Simulation summary

compound; symmetry; functional; remark; result
CsKZn2As2; P-3m1; PET-MAD-S 1.6 (machine-learned potential); -; "unit cell volume 170.2 Å³; number of formula units Z 1; volume per atom 28.36 Å³"
Sr2Pt4InBi3; P-4m2; r2SCAN+rVV10; -; "unit cell volume 246.2 Å³; number of formula units Z 1"
ordered CdS0.25Se0.25Te0.5; Amm2; r2SCAN0; -; "unit cell volume 489.2 Å³; number of atoms in the cell 16"
Mg6AgGa2; P-62m; SevenNet-l3i5 (machine-learned potential); -; "unit cell volume 182.2 Å³; number of formula units Z 1"
RbTl2F7; Cmmm; PET-MAD-S 1.6 (machine-learned potential); -; unit cell volume (Z = 2) 337.4 Å³
orthorhombic NiSi; Pnma; PET-OMAD-S (machine-learned potential); -; unit cell volume (8 atoms) 94.60 Å³
Li2Ba4(O2)5; P21/c; r2SCAN; -; unit cell volume (Z = 2) 474.9 Å³
ErCu4Be; R3m; r2SCAN; -; unit cell volume (hexagonal axes, Z = 3) 238.7 Å³
TiTa4B10; P6/mmm; r2SCAN; -; "unit cell volume (Z = 1) 134.8 Å³; volume per atom 8.990 Å³"
low cristobalite (SiO2); -; PBE; -; unit cell volume (12 atoms) 183.3 Å³
BiCrBPTe6; Pca2_1; r2SCAN+rVV10; -; unit cell volume (Z = 4) 1039 Å³
Ag3ScGeO5; C2/m; r2SCAN; -; "unit cell volume 1571 Å³; number of atoms in the cell 120; volume per atom 13.09 Å³"
Ni4ZnGa3; Cmmm; r2SCAN; -; unit cell volume (Z = 2) 189.4 Å³
RbZn2AlAs2Se; P4_2/mmc; r2SCAN+rVV10; -; unit cell volume (Z = 2) 344.3 Å³
Li2BaGeTe4; I-42m; r2SCAN+rVV10; -; "unit cell volume 507.0 Å³; number of formula units Z 2"
BaAu2Ga2; I4/mmm; r2SCAN; -; "unit cell volume (10 atoms) 232.1 Å³; volume per atom 23.21 Å³"
RbVBr3; P63/mmc; r2SCAN; not the ground state; "unit cell volume (Z = 2) 310.4 Å³; volume per atom 31.04 Å³"
U2BC2; I4/mmm; r2SCAN; -; "unit cell volume 131.3 Å³; number of formula units Z 2"
Y3ZnGa2; I4/mmm; PBEsol; -; "unit cell volume 523.7 Å³; number of atoms in the cell 24"
VOCl; Pmmn; r2SCAN+U+rVV10; -; "unit cell volume 98.34 Å³; number of formula units Z 2"
ZnTa2O6; P42/mnm; r2SCAN; -; "unit cell volume 206.4 Å³; number of atoms in the cell 18"
Pb2CGe; Pmn21; revTPSS; -; "unit cell volume 200.0 Å³; number of formula units Z 2"
LuSi2NbO8; I-4m2; PBE; -; "unit cell volume 267.4 Å³; number of formula units Z 2"
Co5B2P; I4/mcm; r2SCAN+rVV10; -; "unit cell volume (Z = 4) 289.3 Å³; volume per atom 9.040 Å³"
TiVO4; Cmmm; PBE; -; unit cell volume (12 atoms) 124.2 Å³
HfIn2Ga; I-4m2; PET-OMat-S (machine-learned potential); -; unit cell volume (8 atoms) 168.4 Å³
InAlPSb; P-4m2; WC; -; "unit cell volume 219.5 Å³; number of formula units Z 2; volume per atom 27.44 Å³"
chalcopyrite AgGaS2; I-42d; HSE06; -; "unit cell volume 347.6 Å³; number of formula units Z 4"
TmCoC2; Amm2; r2SCAN; -; unit cell volume (Z = 2) 91.36 Å³
Ga2In3AlN6; Amm2; r2SCAN; -; unit cell volume (24 atoms) 263.8 Å³
CH3F; P2_1/c; PET-OMat-S+D3(BJ) (machine-learned potential); -; "unit cell volume 184.0 Å³; number of atoms in the cell 20"
CsCoO2; P4/nmm; MACE-MPA-0+D3(BJ) (machine-learned potential); not the ground state; "unit cell volume 139.5 Å³; number of formula units Z 2"